Calculated properties

Formula, Space group, System, Method, Remark, Result
Ir4VMg3, No. 123, -, r2SCAN meta-GGA, -, imaginary part of the interband dielectric function at 0.5 eV 27; imaginary part of the interband dielectric function at 0.75 eV 17; imaginary part of the interband dielectric function at 1 eV 27; imaginary part of the interband dielectric function at 1.25 eV 33; imaginary part of the interband dielectric function at 1.5 eV 30; imaginary part of the interband dielectric function at 2 eV 29
ZnPb2Si2O7, No. 136, -, r2SCAN meta-GGA, -, V/N 14.3 Å3/atom
PbNa3K3I8, No. 166, -, r²SCAN+rVV10, -, Na–I nearest-neighbor distance 3.22 angstrom; Pb–I nearest-neighbor distance 3.25 angstrom; K–I nearest-neighbor distance 3.46 angstrom
AgCN4H4, No. 2, n-type conduction, r²SCAN + SOC, -, thermopower at 600 K for a doping level of 1e+18 cm⁻³ -702 μV/K; thermopower at 600 K for a doping level of 1e+19 cm⁻³ -504 μV/K; thermopower at 600 K for a doping level of 1e+20 cm⁻³ -310 μV/K; thermopower at 600 K for a doping level of 1e+21 cm⁻³ -140 μV/K
Hf5NbC5, C2/m, -, r2SCAN meta-GGA, -, σ_abs/V for a small spherical nanoparticle in water at λ = 400–700 nm 15 μm²/μm³; σ_abs/V for a small spherical nanoparticle in water at λ = 700–1350 nm 6.5 μm²/μm³
Ni6VGe, No. 123, -, r2SCAN meta-GGA, -, Ge 4p PDOS per atom integrated over occupied states 3.2; DOS-weighted average of E − EF over occupied Ge 4p states -5.10 eV
AuTlCl2, No. 166, -, r²SCAN+rVV10 shifted to the HSE06 gap, -, direct absorption edge (α = 1 μm⁻¹) 3.84 eV; theoretical absorption onset energy minus bandgap 0.56 eV; direct absorption edge (α = 10 μm⁻¹) 3.94 eV; direct contribution to the absorption coefficient at 589 nm 0.00 per μm; limiting efficiency of a 0.5-micrometre-thick solar cell based on the direct absorption spectrum 0.1 %
ordered ScAl0.5In0.5, No. 225, on the lattice of Sc2ZnIn, GGA-PBEsol, without LO-TO splitting, ω_max(Γ) 262 cm^-1
Cu2LaSrSb2, No. 164, -, GGA-PBEsol, -, density of states within about 0.2 eV of the Fermi energy 0.371 states/eV per atom; shear modulus (VRH average) 39.54 GPa; polycrystalline Young's modulus (Hill) 98.72 GPa; elastic stiffness constant C11 140.0 GPa; elastic stiffness constant C12 49.19 GPa; elastic stiffness constant C13 37.88 GPa
MoTlLiBr6, No. 147, -, HSE06 hybrid DFT, -, maximum absolute site-projected moment within Mo spheres 2.14 Bohr magnetons
Sr2BaF8, No. 71, -, r2SCAN meta-GGA, -, log-log slope of magnetic moment versus volume 0.04; incompressibility K 64.1 GPa
Ga5Cu5Y2, No. 47, -, r2SCAN meta-GGA, -, density of states at the Fermi energy 0.39 per eV per atom
Pd2FeZr, No. 139, -, HSE06 hybrid DFT, -, vt (polycrystal) 2.501 km s⁻¹; θD from elastic constants 330.9 K
AlGa3Zn3, No. 176, -, r2SCAN meta-GGA, -, Zn–Ga nearest-neighbor distance 2.67 angstrom; Zn–Al nearest-neighbor distance 2.80 angstrom
LiCs2H3, No. 63, -, r2SCAN meta-GGA, -, principal EFG component Vzz at the Cs site 6.66 ×10²¹ V/m²; η of the EFG at Cs 0.19; magnitude of e²qQ/h at the Cs site 0.552 MHz; highest pure quadrupole resonance frequency of cesium 0.118 MHz; principal EFG component Vzz at the Li site -0.116 ×10²¹ V/m²; η of the EFG at Li 0.64
TiNb2TaN4, No. 156, -, PET-MAD-S 1.6 (machine-learned potential), -, lowest zone-center optical phonon frequency (negative if imaginary) 111.4 cm^-1
PbBiVO5, C2/m, -, r2SCAN meta-GGA, -, hull distance 9 meV/atom; cohesion energy 4.93 eV/atom; calculated density 7.46 g/cm^3; formation energy E_f calculated with spin–orbit coupling (SOC) -1.836 eV/atom
Fe5MnMo2B2, No. 127, -, r2SCAN meta-GGA, -, net magnetic moment μ 0.00 μB per atom
ordered MgIn4.5Ga0.5, No. 123, -, r2SCAN meta-GGA, "metallic, and in good metals electrons carry most of the heat", ratio of bulk modulus to shear modulus 6.47; longitudinal sound velocity 2.87 km s⁻¹; shear-wave speed cs 1.03 km s⁻¹; Debye-averaged speed of sound 1.17 km s⁻¹; Debye temperature TD 120 K; lower limit of lattice thermal conductivity 0.33 W/(m K)
Be2KB3O7, No. 15, -, r2SCAN meta-GGA, -, hull distance 8 meV/atom; cohesion energy 6.31 eV/atom; calculated density 2.42 g/cm^3
U3MgRb4O12, No. 229, -, r²SCAN + SOC, -, electronic band gap at the r2SCAN+SOC level 1.80 eV
AlFe5Si4, No. 123, -, r2SCAN meta-GGA, -, shear modulus 157 GPa; Young's modulus E 391 GPa; Poisson's ratio ν 0.25; calculated density 6.71 g/cm^3; incompressibility K 258 GPa; universal anisotropy index (5G_V/GR + KV/KR − 6) 0.03
Zn4CaSi3, No. 123, -, r2SCAN meta-GGA, -, reflectance (λ = 450 nm) 58 %; reflectance (λ = 550 nm) 55 %; reflectance (λ = 633 nm) 56 %; reflectance (λ = 650 nm) 56 %
BaAlBO3F2, No. 176, -, r2SCAN meta-GGA, -, shear modulus 44.1 GPa; Young's modulus E 111 GPa; Poisson's ratio ν 0.26; calculated density 4.47 g/cm^3; incompressibility K 74.5 GPa; universal anisotropy index (5G_V/GR + KV/KR − 6) 0.23